Simulation summary

Within PBEsol, HfTa$_{3}$C$_{4}$ in Cmmm, no. 65 is found to have a K$_{0}$ of 322 GPa.
Zr4GaSi in I422 was studied in PET-OMAD-S (machine-learned potential), where its modulus of rigidity (Hill average) equals 62.96 GPa, its isotropic Young's modulus in the Voigt–Reuss–Hill (VRH) scheme equals 158.0 GPa, its elastic stiffness c11 equals 184.0 GPa, its elastic stiffness c12 equals 59.72 GPa, its elastic stiffness c13 equals 80.40 GPa and its elastic stiffness c33 equals 157.0 GPa.
Ti$_{6}$WIr$_{5}$ in Cmmm, no. 65 was studied in BEEF-vdW, where its density of states within about 0.4 eV of the Fermi energy equals 0.902 states/eV per atom.
TiGeSi in C2/c was studied in r2SCAN, where its modulus of rigidity (G) equals 105 GPa, its E equals 251 GPa, its Poisson ratio (ν) equals 0.19, its mass density equals 5.52 g/cm³, its K equals 132 GPa and its universal elastic anisotropy (A$_{U}$) equals 0.31.
Within r²SCAN+rVV10, In5Bi2 in C2/m is found to have a Fermi-level density of states of 0.49 per eV per atom.
Within r2SCAN, VCoRhGe in I-4m2, no. 119 is found to have a mean V Bader volume of 9.3 Å³, a mean Co Bader volume of 11.6 Å³, a mean Rh Bader volume of 16.0 Å³ and a mean Ge Bader volume of 13.7 Å³.
6H-perovskite Ba$_{3}$MgSb$_{2}$O$_{9}$(10-10) surface (terminated by half a layer of Ba$_{2}$Mg$_{2}$ over O, from the bulk band edges) was studied in r2SCAN, where its VBM depth below vacuum equals 4.62 eV.
Within r2SCAN, dilute boron incorporated on the oxygen sublattice ($\mathrm{B_{O}}$) in IrO$_{2}$ in P4$_{2}$/mnm, no. 136 (remark: with a chemical potential of -1.42 eV for the replaced atom) is found to have a solution energy referenced to the solute's elemental chemical potential of 2.01 eV.
Cs$_{2}$MoBr$_{2}$Cl$_{4}$ in I4/mmm, no. 139 was studied in r²SCAN+U+rVV10, where its n(Cs 5p) per atom summed over filled states equals 6.0, its centre of gravity of the occupied Cs 5p states with respect to the top of the valence band equals -6.40 eV, its n(Mo 4d) per atom summed over filled states equals 4.4, its n(Br 4p) per atom summed over filled states equals 5.5, its centre of gravity of the occupied Br 4p states with respect to the top of the valence band equals -1.13 eV and its n(Cl 3p) per atom summed over filled states equals 5.5.
Within PBEsol, LiTiPtIn in F-43m, no. 216 is found to have a K$_{0}$ of 136 GPa.
Within r2SCAN, YIrGa$_{6}$ in P4/mmm, no. 123 is found to have an ε$_{2}$ at 3 eV excluding the intraband (Drude) term of 16 and an ε$_{2}$ at 5 eV excluding the intraband (Drude) term of 8.6.
Within r2SCAN, MgTiCuIn in P4mm, no. 99 is found to have a resistivity × MFP, worst axis of 23.0 ×10⁻¹⁶ Ω m² and a degree of transport spin polarisation of -30 %.